Calculated properties

- mohite (dicopper tin trisulfide), (001) slab, outermost layer 2 S, subsurface S: DFT-r2SCAN workfunction 6.07 eV
- Am2Ge2O7 in Fd-3m, evaluated at temperature T = 300 K: DFT-r2SCAN upper cut-off frequency enclosing 50% of the integrated spectral thermal conductivity κ(ω) 55 cm⁻¹, upper cut-off frequency enclosing 90% of the integrated spectral thermal conductivity κ(ω) 208 cm⁻¹
- cubic Si(110) covered by orthorhombic PtO2(010): r2SCAN+rVV10 work of separation 4.76 J m⁻², minimum interfacial distance 1.63 Å, interfacial dipole energy 2.73 eV
- ordered BeGe0.5Si0.5N2 in I-4: DFT-r2SCAN C11 363 GPa, C12 145 GPa, C13 151 GPa, C33 390 GPa, C44 229 GPa, C66 221 GPa
- Ca2Si in Fm-3m, at 300 K: DFT-r2SCAN lattice thermal conductivity 8.9 W m-1 K-1, kL (no isotope scattering) 9.2 W m-1 K-1, κL at 100 nm grain size 5.9 W m-1 K-1, lattice thermal diffusivity (D_lat) 7.0 mm²/s, CV 1.27 MJ/(m³ K), heat-capacity-weighted anharmonic linewidth-to-frequency ratio in percent 2.1
- ZnSn2O2(PO4)2 in Fdd2: r2SCAN shifted to the HSE06 gap refractive index na at 589 nm 1.76, refractive index nb at 589 nm 1.74, c-axis refractive index at 589 nm 1.73
- C10H10Br2N2O3 in P-1: r2SCAN+rVV10 2p-projected electron count per N site in the occupied bands 3.5, centre of gravity of the occupied N 2p states with respect to the top of the valence band -5.66 eV, 4p-projected electron count per Br site in the occupied bands 5.0, centre of gravity of the occupied Br 4p states with respect to the top of the valence band -3.07 eV
- LaAu2 in P6/mmm: DFT-r2SCAN C11 141 GPa, C12 125 GPa, C13 54.1 GPa, C33 82.2 GPa, C44 18.3 GPa